DFT results

formula & symmetry & case & expt. & method & remark & result \\
\hline
Sr4RhAu & P4/mmm & - & - & DFT-r2SCAN & - & Drude plasma frequency 1.76 eV; root-mean-square Fermi velocity 4.46 ×10⁵ m/s; product of electrical resistivity ρ and carrier mean free path λ 72.7 ×10⁻¹⁶ Ω m²; plasma frequency along the direction where it is lowest 1.63 eV; ħω_p (max) 1.82 eV; figure of merit ρλ along the optimal transport axis 68.1 ×10⁻¹⁶ Ω m² \\
orthorhombic Cl (chlorine) & Cmce & uniaxially strained by +2.25% along [100] & - & rev-vdW-DF2 & - & reciprocal of the direction-averaged inverse hole effective mass 3.283 m_e; E_strained − E_unstrained 0.345 meV per atom; tension-positive uniaxial stress 0.319 GPa \\
AuCu3-type LaPb3 & - & - & - & PBEsol + SOC & - & superconducting gap parameter Δ 0.54 meV; relative variation of the superconducting energy gap Δ 14 %; London penetration length 53 nm; coherence length ξ 120 nm; electronic specific heat coefficient γ including electron-phonon enhancement 14 mJ/(K² mol of formula units); total DOS at the Fermi level (both spins) 0.80 per eV per atom \\
film of ScPt3 (100) (Pm-3m) on TiO2 (100) (P4_2/mnm) & - & - & - & r²SCAN+rVV10 & this method failed a lab check: work of separation & ideal work of separation (W_sep) 1.63 J/m² \\
trigonal nickel palladium iridium oxide NiPdIrO6 & P-31c & - & - & r²SCAN+U & - & Ni 3d electron count per atom (filled states) 8.1; VBM-referenced center of mass of the occupied Ni 3d partial DOS -3.30 eV; Pd 4d electron count per atom (filled states) 7.8; VBM-referenced center of mass of the occupied Pd 4d partial DOS -4.21 eV; Ir 5d electron count per atom (filled states) 6.1; VBM-referenced center of mass of the occupied Ir 5d partial DOS -4.93 eV \\
rhombohedral AlGeTe3 & R-3 & - & - & r²SCAN+D4 & - & magnetization M 0.0 μB/atom \\
monoclinic Al2Se3 (aluminium selenide) & Cc & fluorine atom occupying a selenium lattice site (F_Se), site 4a: 0.2 0.09 0.63 & - & r²SCAN with HSE06 band edges & - & zero-phonon line for hole capture in charge state 0 1.81 eV; relaxation energy for hole capture in charge state 0 1.18 eV; mean energy of the phonons coupled to hole capture by a centre of charge 0 30 meV; lower bound on the electron–phonon coupling strength (Huang–Rhys S) for hole capture at defect charge 0 38.6; classical activation barrier to radiationless hole capture at a centre of charge 0 0.09 eV; vertical emission energy for radiative hole capture by the 0 state 0.63 eV \\
Nb9VO25 & I-4 & (100) surface, ending in O over Nb (out of NbO), O (out of NbO2), half a plane of O, NbO (out of NbO2), O (out of NbO) and O & - & DFT-r2SCAN & - & outward displacement of the outermost O atoms relative to the slab centre 0.26 Å \\
film of C (111) (Fd-3m) on PbF4 (001) (I4/mmm) & - & - & - & r²SCAN+rVV10 & - & shortest nearest-neighbor distance across the interface 1.37 Å \\
tetragonal TaBO4 (tantalum borate) & I4_1/amd & - & density 7.86 g/cm³ (behierite) & DFT-r2SCAN & - & ρ 8.00 g/cm3; signed distance to the hull of all other phases (positive above) -68 meV per atom; energy of cohesion 7.18 eV per atom \\
orthorhombic strontium zinc sulfide Sr2ZnS3 & Pnma & lithium atom occupying a zinc lattice site (Li_Zn) & - & r²SCAN with HSE06 band edges & - & zero-phonon energy for electron capture at a centre of charge 0 2.82 eV; E_rel (e⁻ capture at q = 0) 0.67 eV; mean phonon energy ħω for electron capture at q = 0 28 meV; lower bound on the Huang–Rhys factor S for electron capture in charge state 0 23.8; classical electron capture barrier for charge state 0 1.75 eV; peak photon energy emitted if electron capture by the 0 charge state is radiative 2.16 eV \\
1L-PtTe2/1L-PtSSe & - & - & - & r²SCAN+rVV10 with HSE06 band edges & this method failed a lab check: barrier for holes & valence band offset of PtSSe with respect to PtTe2 -1.40 eV \\